DFT results

| formula | symmetry | theory | result | experiment |
|---|---|---|---|---|
| Ba4Fe2S4I5 | I4/m | r2SCAN + spin-orbit coupling | magnetic anisotropy constant 0.11 MJ/m³; magnetic anisotropy energy 0.17 meV per magnetic atom | - |
| VOF | P2_1/c | r2SCAN + spin-orbit coupling | magnetic anisotropy constant 0.046 MJ/m³; magnetic anisotropy energy 0.0087 meV per magnetic atom | - |
| CrFe2Ni9 | P4/mmm | r2SCAN + spin-orbit coupling | magnetic anisotropy constant 0.17 MJ/m³; magnetic anisotropy energy 0.012 meV per magnetic atom; magnetic anisotropy field 0.32 T; magnetic hardness parameter 0.35; bound on the energy product 260 kJ/m³; spin magnetisation 1.34 T | - |
| Pd6PtAu | C2/m | r2SCAN + spin-orbit coupling | magnetic anisotropy constant 2.14 MJ/m³; magnetic hardness parameter 6.54; bound on the energy product 13 kJ/m³; spin magnetisation 0.25 T | - |
| K2MnCrCl6 | I4/m | r2SCAN + spin-orbit coupling | magnetic anisotropy constant 0.12 MJ/m³; magnetic anisotropy energy 0.088 meV per magnetic atom | - |
| Li4CoGeO6 | C2 | r2SCAN + spin-orbit coupling | magnetic anisotropy constant 0.43 MJ/m³; magnetic anisotropy energy 0.27 meV per magnetic atom; spin magnetisation 0.12 T | - |
| BaFeRuAs2 | I-4m2 | r2SCAN + spin-orbit coupling | magnetic anisotropy constant 0.33 MJ/m³; magnetic anisotropy energy 0.22 meV per magnetic atom | - |
| VTe2 | P-6m2 | r2SCAN + spin-orbit coupling | magnetic anisotropy constant -2.27 MJ/m³; magnetic anisotropy energy -1.1 meV per magnetic atom | - |
| Zr6VBi2 | P-62m | r2SCAN + spin-orbit coupling | magnetic anisotropy constant -0.13 MJ/m³; magnetic anisotropy energy -0.16 meV per magnetic atom | - |
| LiTlMnBr4 | I-4 | r2SCAN + spin-orbit coupling | magnetic anisotropy constant 0.25 MJ/m³; magnetic anisotropy energy 0.35 meV per magnetic atom | - |
| NbNi14Sn | P4/mmm | r2SCAN + spin-orbit coupling | magnetic anisotropy constant 0.052 MJ/m³; magnetic anisotropy energy 0.015 meV per magnetic atom; spin magnetisation 0.39 T | - |
| TaCrIr2 | P4/mmm | r2SCAN + spin-orbit coupling | magnetic anisotropy constant 8.36 MJ/m³; magnetic anisotropy energy 3.1 meV per magnetic atom | - |
| KNaMnO2 | Cccm | r2SCAN + spin-orbit coupling | magnetic anisotropy constant 0.017 MJ/m³; magnetic anisotropy energy 0.0080 meV per magnetic atom | - |
| FePd | Pmma | r2SCAN + spin-orbit coupling | magnetic anisotropy constant 0.74 MJ/m³; magnetic anisotropy energy 0.13 meV per magnetic atom; magnetic anisotropy field 1.2 T; magnetic hardness parameter 0.64; bound on the energy product 448 kJ/m³; spin magnetisation 1.50 T | FePd (L1_0, P4/mmm): magnetic anisotropy constant 1.8 MJ/m³ (K1), saturation magnetisation 1.382 T (298 K) |
| YMn2Si | R3m | r2SCAN + spin-orbit coupling | magnetic anisotropy constant 1.38 MJ/m³; magnetic anisotropy energy 0.32 meV per magnetic atom | - |
| Fe6CoPd | R-3m | r2SCAN + spin-orbit coupling | magnetic anisotropy constant -0.11 MJ/m³; magnetic anisotropy energy -0.0093 meV per magnetic atom; spin magnetisation 2.28 T | - |